First-principles data

At the r2SCAN+rVV10 level, orthorhombic GeF2(100) deposited on trigonal SiO2(10-10) shows a shortest film–substrate distance of 1.58 Å.

According to r2SCAN, Ag2CuNa2KAs2 in C2/m has a formation energy from the elements of -0.42 eV atom⁻¹.

According to r2SCAN, GaRh4NiFe6 in I-4m2 has a total magnetic moment per atom of 1.87 μ_B/atom.

At the MACE-MPA-0 (machine-learned potential) level, Ni9Al2Si in P4/mmm (at 4.5 GPa) shows an atomic volume of 10.8 A^3/atom.

According to r2SCAN, SnZnAu2Ba in I-4m2 has an EFG tensor eigenvalue Vzz for Ba of 4.60 ×10²¹ V/m², a (Vxx − Vyy)/Vzz at the Ba site of 0.00, a size of the Ba NMR quadrupolar coupling CQ of 26.2 MHz, a highest NQR transition frequency for Ba of 13.1 MHz, an EFG tensor eigenvalue Vzz for Zn of 3.11 ×10²¹ V/m² and a (Vxx − Vyy)/Vzz at the Zn site of 0.00.

At the r2SCAN+rVV10 level, glassy (Zr0.58Ti0.3Si0.12)O2 (remark: a learned potential made the glass; this method failed its lab check; its conductivities tend to be low) shows a thermal conductivity (Allen-Feldman, 300 K) of 1.01 W m-1 K-1 and a heat diffusivity at room temperature of 0.404 mm²/s.

At the r2SCAN level, Ta2Si2O8(SO4) in Cc shows a formation energy from the elements of -2.65 eV atom⁻¹.

According to r2SCAN, Pt4B in I41/amd has an optical reflectivity R at 450 nm of 49 %, an optical reflectivity R at 550 nm of 55 %, an optical reflectivity R at 633 nm of 61 % and an optical reflectivity R at 650 nm of 62 %.

At the r2SCAN level, ZnCuLaP2 in P3m1 (300 K) shows a phononic part of the thermal conductivity for heat flow along the crystallographic a axis of 6.9 W m-1 K-1, a b-axis lattice thermal conductivity of 6.9 W m-1 K-1 and a lattice thermal conductivity κl in the c direction of 3.0 W m-1 K-1.

According to HSE03, Hg2Cd2Te3S in P1 ([001] axis strained by -3%, remaining dimensions unchanged) has a theoretical minimum vertical band gap of 0.604 eV.

According to r2SCAN+SOC, HgMgS2 in I-42d has a hole-band spin splitting of 3 meV, a spin-splitting parameter α of the valence band of 0.09 eV Å and a CB spin splitting of 0.00 meV.

According to r2SCAN, α-MnTe in P63/mmc has a ρ_calc of 6.19 g/cm³, an energy relative to the most stable decomposition products of 48 meV atom⁻¹ and a cohesive energy per atom of 3.31 eV atom⁻¹. When it is measured, the density is 6 g/cm³ (hexagonal, 298 K) and the cohesive energy is 585 kJ/mol (heats of formation).